First-principles data

## CaAu₆Zn₆ (space group Immm)
r²SCAN results
energy above hull: 0.0 meV/atom
cohesive energy: 2.79 eV/atom
states at Fermi level: 0.27 per eV per atom
unenhanced Sommerfeld coefficient: 8.2 mJ/(mol K²)
density: 12.36 g/cm³
formation energy with spin-orbit coupling: -0.372 eV/atom

## Pd₂AgZn₅ (space group I4/mmm)
r²SCAN results
energy above hull: 60 meV/atom
cohesive energy: 2.60 eV/atom
states at Fermi level: 0.27 per eV per atom
unenhanced Sommerfeld coefficient: 5.12 mJ/(mol K²)
density: 9.32 g/cm³

## Sc₅MgAs₆ (space group C2/m)
r²SCAN results
energy above hull: 57 meV/atom
cohesive energy: 4.64 eV/atom
states at Fermi level: 0.20 per eV per atom
unenhanced Sommerfeld coefficient: 5.8 mJ/(mol K²)
density: 4.68 g/cm³

## Au₂RuCl₆ (space group C2/c)
r²SCAN+rVV10 results
energy above hull: 45 meV/atom
cohesive energy: 3.00 eV/atom
states at Fermi level: 0.30 per eV per atom
unenhanced Sommerfeld coefficient: 6.30 mJ/(mol K²)
density: 5.43 g/cm³
formation energy with spin-orbit coupling: -0.525 eV/atom

## HoInTe₂ (space group R-3m)
r²SCAN+rVV10 results
remark: 4f levels left out
energy above hull: 21 meV/atom
states at Fermi level: 0.018 per eV per atom
unenhanced Sommerfeld coefficient: 0.16 mJ/(mol K²)
density: 6.76 g/cm³
formation energy with spin-orbit coupling: -1.112 eV/atom

## Pd₂Te (space group I4/mmm)
r²SCAN results
energy above hull: 106 meV/atom
cohesive energy: 3.73 eV/atom
states at Fermi level: 0.48 per eV per atom
unenhanced Sommerfeld coefficient: 3.36 mJ/(mol K²)
density: 10.54 g/cm³
formation energy with spin-orbit coupling: -0.225 eV/atom

## V₅W₆Mo (space group Immm)
r²SCAN results
energy above hull: 12 meV/atom
cohesive energy: 6.49 eV/atom
states at Fermi level: 0.57 per eV per atom
unenhanced Sommerfeld coefficient: 16.2 mJ/(mol K²)
density: 13.74 g/cm³
formation energy with spin-orbit coupling: -0.078 eV/atom

## Ti2AlC (space group R3m)
r²SCAN results
energy above hull: 27 meV/atom
cohesive energy: 5.91 eV/atom
states at Fermi level: 0.32 per eV per atom
unenhanced Sommerfeld coefficient: 2.96 mJ/(mol K²)
density: 4.03 g/cm³
experiment: Ti2AlC (211 MAX phase, P63/mmc): density 4.1 g/cm³; Ti2AlC (MAX phase, P63/mmc): Sommerfeld coefficient 4.6 mJ/(mol K²) (low-temperature heat capacity)